DFT results

Y7Ru2Rh4Cl2 [I4/mmm, No. 139]
functional: r2SCAN+rVV10
density: 7.13 g/cm³
energy above competing phases: 61 meV/atom
cohesive energy: 5.64 eV/atom
states at Fermi level: 0.32 per eV per atom